First-principles data

At the r2SCAN+U level, Cu3Mn3O8 (No. 96) shows a minimum manganese–oxygen bond distance d_min of 1.88 Å and a minimum copper–oxygen bond distance d_min of 1.98 Å.
At the DFT-r2SCAN level, Y2Co14Ga3 (No. 160) shows a nearest-neighbour spacing d(Co–Co) of 2.31 Å, a minimum cobalt–gallium bond distance d_min of 2.47 Å and a minimum yttrium–cobalt bond distance d_min of 2.93 Å.
At the r2SCAN+U level, Ba2MgMo4(P2O7)4 (No. 1) shows a minimum phosphorus–oxygen bond distance d_min of 1.48 Å, a minimum magnesium–oxygen bond distance d_min of 1.97 Å, a minimum molybdenum–oxygen bond distance d_min of 2.05 Å and a minimum barium–oxygen bond distance d_min of 2.67 Å.
At the r2SCAN+U level, PbMoF5 (C2/c) shows a minimum molybdenum–fluorine bond distance d_min of 2.04 Å and a minimum lead–fluorine bond distance d_min of 2.38 Å.
According to DFT-r2SCAN, La12Co6Ge (No. 204) has a nearest-neighbour spacing d(Co–Co) of 2.27 Å, a minimum lanthanum–cobalt bond distance d_min of 2.79 Å and a minimum lanthanum–germanium bond distance d_min of 3.66 Å.
At the r2SCAN+rVV10 level, SrPdSnSb (No. 63) shows a minimum palladium–antimony bond distance d_min of 2.60 Å, a minimum palladium–tin bond distance d_min of 2.70 Å and a minimum strontium–antimony bond distance d_min of 3.51 Å.
According to DFT-r2SCAN, FrAsP2O8 (P-3) has a minimum phosphorus–oxygen bond distance d_min of 1.48 Å, a minimum arsenic–oxygen bond distance d_min of 1.82 Å and a minimum francium–oxygen bond distance d_min of 3.15 Å.
According to DFT-r2SCAN, Ca5NbN5 (No. 57) has a minimum niobium–nitrogen bond distance d_min of 1.93 Å and a minimum calcium–nitrogen bond distance d_min of 2.38 Å.
At the DFT-r2SCAN level, LaRhGa3 (No. 107) shows a minimum rhodium–gallium bond distance d_min of 2.44 Å and a minimum lanthanum–gallium bond distance d_min of 3.22 Å.
According to DFT-r2SCAN, MgCrB4 (No. 191) has a nearest-neighbour spacing d(B–B) of 1.74 Å, a minimum chromium–boron bond distance d_min of 2.33 Å and a minimum magnesium–boron bond distance d_min of 2.50 Å.
According to r2SCAN+rVV10, TlGeIBr2 (No. 8) has a minimum germanium–bromine bond distance d_min of 2.55 Å, a minimum germanium–iodine bond distance d_min of 2.77 Å and a minimum thallium–bromine bond distance d_min of 3.35 Å.
According to r2SCAN+U+rVV10, KAg2NiCl8 (No. 2) has a minimum silver–chlorine bond distance d_min of 2.35 Å, a minimum nickel–chlorine bond distance d_min of 2.37 Å and a minimum potassium–chlorine bond distance d_min of 3.10 Å.
At the r2SCAN+rVV10 level, Li2BaSnTe4 (I-42m) shows a minimum tin–tellurium bond distance d_min of 2.75 Å, a minimum lithium–tellurium bond distance d_min of 2.85 Å and a minimum barium–tellurium bond distance d_min of 3.57 Å.
At the DFT-r2SCAN level, Zr2VNi (P4/mmm) shows a minimum zirconium–nickel bond distance d_min of 2.80 Å and a minimum zirconium–vanadium bond distance d_min of 2.88 Å.
At the r2SCAN+rVV10 level, Cs6H2Br3Cl (C2/m) shows a minimum cesium–hydrogen bond distance d_min of 3.26 Å, a minimum cesium–chlorine bond distance d_min of 3.42 Å and a minimum cesium–bromine bond distance d_min of 3.50 Å.
According to r2SCAN+rVV10, C11H13NO3 (P-1) has a minimum hydrogen–oxygen bond distance d_min of 1.01 Å, a minimum hydrogen–nitrogen bond distance d_min of 1.02 Å, a minimum carbon–hydrogen bond distance d_min of 1.08 Å, a minimum carbon–oxygen bond distance d_min of 1.23 Å and a nearest-neighbour spacing d(C–C) of 1.39 Å.